crystal & symmetry & theory & remark & result \\
\hline
monoclinic CrMnPt$_{2}$Cd$_{2}$ & Pm & PET-OMat-S (machine-learned potential) & - & cell volume V (Z = 1) 127.4 Å³ \\
NaLiCdSnS3Se & P1 & r²SCAN & - & cell volume V (8 atoms) 204.4 Å³ \\
hexagonal Ti$_{4}$PbSiN$_{2}$ & P-6m2 & r²SCAN & - & cell volume V (Z = 1) 109.7 Å³ \\
D022 vanadium trialuminide & - & GGA-PBE & - & cell volume V 117.8 Å³; number of formula units Z 2 \\
RuO2 & P42/mnm & GGA-PBEsol & - & cell volume V 61.67 Å³; number of formula units Z 2; volume per atom 10.28 Å³ \\
NaLiTi2Ir2Sn2 & P-4m2 & r²SCAN & - & cell volume V (8 atoms) 128.8 Å³ \\
HgB2GeO6 & R-3 & GGA-PBEsol & - & cell volume V (hexagonal axes) 302.4 Å³; number of atoms in the cell 30 \\
rhombohedral LaNi$_{2}$Si & R-3m & PW91 & - & cell volume V (hexagonal axes, 12 atoms) 211.7 Å³ \\
orthorhombic Ag$_{2}$PtI$_{3}$Br & Amm2 & r²SCAN & - & cell volume V (14 atoms) 436.1 Å³ \\
monoclinic AuBr$_{2}$Cl & P2$_{1}$/c & r²SCAN+rVV10 & - & cell volume V 466.1 Å³; number of atoms in the cell 16 \\
trigonal Nb$_{2}$CuCS$_{2}$ & P3m1 & SevenNet-0 (machine-learned potential) & - & cell volume V (Z = 1) 89.23 Å³ \\
orthorhombic GeSb$_{2}$Se$_{2}$Te$_{2}$ & Imm2 & optB88-vdW & - & cell volume V (Z = 2) 442.0 Å³ \\
rhombohedral Sc$_{2}$TeSe$_{2}$ & R-3m & r²SCAN+rVV10 & - & cell volume V (hexagonal axes) 395.2 Å³; number of atoms in the cell 15 \\
trigonal ZnPb$_{2}$SnO$_{5}$ & P3m1 & rev-vdW-DF2 & - & cell volume V (9 atoms) 144.0 Å³; volume per atom 16.00 Å³ \\
orthorhombic Ti$_{2}$NbVN$_{4}$ & Cmmm & PET-MAD-S 1.6 (machine-learned potential) & - & cell volume V 153.4 Å³; number of formula units Z 2 \\
Pb3HgSe4 & Pm & PET-OMat-S+D3(BJ) (machine-learned potential) & - & cell volume V (8 atoms) 270.2 Å³ \\
cubic CaMn$_{4}$Sb$_{12}$ & Im-3 & r²SCAN & - & cell volume V (34 atoms) 883.7 Å³ \\
rhombohedral Fe$_{6}$C$_{3}$N$_{2}$ & R-3m & HSE & - & cell volume V (hexagonal axes, 33 atoms) 289.9 Å³ \\
rhombohedral Zn$_{3}$InScO$_{6}$ & R3m & SevenNet-0 (machine-learned potential) & - & cell volume V (hexagonal axes) 425.6 Å³; number of atoms in the cell 33; volume per atom 12.90 Å³ \\
monoclinic FeO (iron monoxide) & P2$_{1}$/c & r²SCAN+U & - & cell volume V (8 atoms) 100.8 Å³ \\
monoclinic Rb$_{4}$Pd$_{2}$SeS$_{3}$ & Cm & GGA-PBEsol & - & cell volume V 527.3 Å³; number of formula units Z 2 \\
rhombohedral Li$_{3}$ScCuGa$_{3}$ & R3m & r²SCAN & - & cell volume V (hexagonal axes) 355.7 Å³; number of atoms in the cell 24 \\
hexagonal Hf$_{2}$SiB$_{6}$ & P6/mmm & LDA+SOC & - & cell volume V (9 atoms) 84.19 Å³ \\
trigonal Ga$_{5}$AlAs$_{6}$ & P3m1 & r²SCAN & - & cell volume V (12 atoms) 273.3 Å³; volume per atom 22.78 Å³ \\
YGa3 & R-3m & r²SCAN & - & cell volume V (hexagonal axes, Z = 12) 917.0 Å³ \\
rhombohedral KNdSe$_{2}$ & R-3m & GGA-PBEsol & - & cell volume V (hexagonal axes, Z = 3) 357.5 Å³ \\
CaAuIn3 & I4mm & GGA-PBEsol & - & cell volume V 247.0 Å³; number of atoms in the cell 10 \\
orthorhombic LiHfON & Pmmn & r²SCAN+D4 & - & cell volume V (Z = 2) 84.88 Å³; volume per atom 10.61 Å³ \\
Nb3Te4 & P63/m & r²SCAN & - & cell volume V 370.6 Å³; number of atoms in the cell 14; volume per atom 26.47 Å³ \\
rhombohedral Cd$_{3}$HgSTe$_{3}$ & R3m & Stillinger-Weber (force field) & - & cell volume V (hexagonal axes) 754.6 Å³; number of atoms in the cell 24; volume per atom 31.44 Å³ \\
hexagonal Au$_{2}$CoSn & P-6m2 & GGA-PBEsol & not the ground state & cell volume V (Z = 1) 77.39 Å³ \\
hexagonal ZrSiC$_{2}$ & P6$_{3}$mc & GGA-PBEsol & - & cell volume V (8 atoms) 105.1 Å³ \\